Calculated properties

TaTi3Mo4 [Pmmm]; HSE06 (remark: without LO-TO splitting); highest-frequency Γ mode without LO–TO splitting: 257 cm^-1
RbSrPO4 [P21/m]; r2SCAN; electron effective mass: 0.49 mₑ
tetragonal Nb9O25As [I-4], gap: HSE06, wavelength: 589, thickness: 500; r2SCAN; calculated E_P at the smallest direct gap: 0.00 eV
rhombohedral Al4GeSiAs4 [R3m], temperature: 500; r2SCAN; r2SCAN-BTE phonon thermal conductivity at 500 K, maximised over all directions: 43.39 W m⁻¹ K⁻¹; isotopically pure average lattice thermal conductivity at 500 K (r2SCAN, BTE): 40.91 W m⁻¹ K⁻¹; four-phonon scattering fraction for heat-carrying modes at 500 K from the Boltzmann transport equation with r2SCAN: 26.6 %; phonon mean free path at 50% cumulative lattice thermal conductivity at 500 K (BTE, r2SCAN): 187.0 nm; κ_L along a at 500 K (BTE, r2SCAN): 43.39 W m⁻¹ K⁻¹; lattice thermal conductivity along the b axis at 500 K (BTE, r2SCAN): 43.39 W m⁻¹ K⁻¹